Calculated properties

| Formula | Space group | Functional | Energy of the lowest bright exciton [eV] | Refractive index at 589 nm with excitons |
|---|---|---|---|---|
| cubic NaCdIrH6 | F-43m | HSE06+BSE | 4.562 | 2.416 |